Simulation summary

Q: What does Boltzmann equation in r2SCAN+rVV10, with K's mass set to 87.6 give for K2MnSe2 [Ibam] (temperature: 300, mass of: K, mass: 87.6)?
A: The mean phonon Γ/ω at 300 K (r2SCAN BTE, atomic mass of one species altered) is 2.96 %, the share of κ_lat due to interband phonon tunnelling at 300 K (r2SCAN, Boltzmann equation, mass substitution on one element) is 10.59 %, the four-phonon scattering fraction for heat-carrying modes at 300 K from the Boltzmann transport equation with r2SCAN and an altered atomic mass for one element is 14.1 % and the phonon mean free path at 50% cumulative lattice thermal conductivity at 300 K (BTE, r2SCAN, one element's mass changed) is 12.3 nm.

Task: estimate the Boltzmann equation in r2SCAN, with Mg's mass set to 50.9 result for VMg₂O₃ [P-3m1, #164] (temperature: 300, mass of: Mg, mass: 50.9).
Answer: mean phonon Γ/ω at 300 K (r2SCAN BTE, atomic mass of one species altered) 1.13 %, share of κ_lat due to interband phonon tunnelling at 300 K (r2SCAN, Boltzmann equation, mass substitution on one element) 1.06 %, four-phonon scattering fraction for heat-carrying modes at 300 K from the Boltzmann transport equation with r2SCAN and an altered atomic mass for one element 4.3 % and phonon mean free path at 50% cumulative lattice thermal conductivity at 300 K (BTE, r2SCAN, one element's mass changed) 57.2 nm